Calculated properties

Q: What does WC give for tetragonal VBe12 (I4/mmm)?
A: The total magnetic moment per formula unit is 0.39 μB.

Task: estimate the r2SCAN result for PtCuZn (Cmmm).
Answer: total magnetic moment per formula unit 0.00 μB

Task: estimate the optB88-vdW result for rhombohedral RuLaBa2O6 (R-3) (remark: not the ground state).
Answer: total magnetic moment per formula unit 3.0 μB

Task: estimate the r2SCAN result for CH (P-3m1).
Answer: total magnetic moment per formula unit 0.00 μB

Q: What does r²SCAN+rVV10 give for tetragonal ZnSi3C2N2 (P-4m2)?
A: The total magnetic moment per formula unit is 0.00 μB.

Task: estimate the HSE06 result for BiAlTeO6 (P6322).
Answer: total magnetic moment per formula unit 0.00 μB

Task: estimate the PBEsol result for rhombohedral Ho4Ba3O9 (R32) (remark: 4f moments left out).
Answer: total magnetic moment per formula unit 0.00 μB

Task: estimate the r²SCAN+rVV10 result for orthorhombic Tb2TeSe2 (Immm) (remark: 4f moments left out).
Answer: total magnetic moment per formula unit 0.00 μB

Q: What does r2SCAN give for cubic Al2PtLi (Fm-3m)?
A: The total magnetic moment per formula unit is 0.00 μB.

Task: estimate the r2SCAN result for monoclinic CuLa3O5 (P21/m).
Answer: total magnetic moment per formula unit 0.00 μB

Task: estimate the PBEsol result for hexagonal Pt3Mg2Sr (P6/mmm).
Answer: total magnetic moment per formula unit 0.00 μB

Task: estimate the r²SCAN+rVV10 result for rhombohedral SnMnTe2 (R-3m).
Answer: total magnetic moment per formula unit 0.00 μB